barium metasilicate (BaSiO₃) (No. 15), T = 300 K; DFT (r2SCAN); median free path of the heat carriers 47 nm; median speed of heat-carrying phonons 2.5 km s⁻¹; median lifetime of heat-carrying phonons 17 ps
Sm3NiAlS7 (P63), at 300 K; DFT (r2SCAN); median free path of the heat carriers 38 nm; median speed of heat-carrying phonons 2.3 km s⁻¹; median lifetime of heat-carrying phonons 14 ps
tavorite-type vanadium fluorophosphate, T = 300 K; r²SCAN+U; median free path of the heat carriers 27 nm; median speed of heat-carrying phonons 3.6 km s⁻¹; median lifetime of heat-carrying phonons 6.8 ps
ZnSiP (No. 8), T = 600 K; r²SCAN+rVV10; median free path of the heat carriers 11 nm; median speed of heat-carrying phonons 3.3 km s⁻¹; median lifetime of heat-carrying phonons 2.8 ps
nickel phosphorus triselenide (NiPSe₃) (No. 12), T = 300 K; r²SCAN+rVV10; median free path of the heat carriers 73 nm; median speed of heat-carrying phonons 2.6 km s⁻¹; median lifetime of heat-carrying phonons 22 ps
spinel trisilicon tetranitride, T = 300 K; DFT (r2SCAN); median free path of the heat carriers 240 nm; median speed of heat-carrying phonons 8.2 km s⁻¹; median lifetime of heat-carrying phonons 28 ps
MnTiB₂O₆ (No. 148), T = 300 K; r²SCAN+U; median free path of the heat carriers 25 nm; median speed of heat-carrying phonons 4.1 km s⁻¹; median lifetime of heat-carrying phonons 5.2 ps
YTlSe₂ (No. 166), T = 300 K; r²SCAN+rVV10; median free path of the heat carriers 9.5 nm; median speed of heat-carrying phonons 1.9 km s⁻¹; median lifetime of heat-carrying phonons 6.3 ps
Zn₃Hf₃N (No. 227), T = 600 K; DFT (r2SCAN); median free path of the heat carriers 16 nm; median speed of heat-carrying phonons 2.4 km s⁻¹; median lifetime of heat-carrying phonons 7.6 ps
Cr3O4 (I41/amd), at 300 K; r²SCAN+U; median free path of the heat carriers 120 nm; median speed of heat-carrying phonons 3.8 km s⁻¹; median lifetime of heat-carrying phonons 25 ps
AlGaZnTeSe₃ (No. 1), T = 600 K; r²SCAN+rVV10; median free path of the heat carriers 51 nm; median speed of heat-carrying phonons 2.2 km s⁻¹; median lifetime of heat-carrying phonons 21 ps
Eu₂BrClF₂ (No. 99), T = 300 K; DFT (r2SCAN); median free path of the heat carriers 13 nm; median speed of heat-carrying phonons 1.9 km s⁻¹; median lifetime of heat-carrying phonons 6.7 ps
beta-BaV₂P₄O₁₄, T = 600 K; r²SCAN+U; median free path of the heat carriers 5.4 nm; median speed of heat-carrying phonons 2.6 km s⁻¹; median lifetime of heat-carrying phonons 2.3 ps
Ba3NbP3O (Pnma), at 600 K; r²SCAN+rVV10; median free path of the heat carriers 19 nm; median speed of heat-carrying phonons 2.0 km s⁻¹; median lifetime of heat-carrying phonons 8.6 ps
Sr2BN2F (Pnma), at 600 K; DFT (r2SCAN); median free path of the heat carriers 6.7 nm; median speed of heat-carrying phonons 2.4 km s⁻¹; median lifetime of heat-carrying phonons 2.7 ps
ZrAgKSeS₂ (No. 11), T = 300 K; DFT (r2SCAN); median free path of the heat carriers 24 nm; median speed of heat-carrying phonons 2.1 km s⁻¹; median lifetime of heat-carrying phonons 12 ps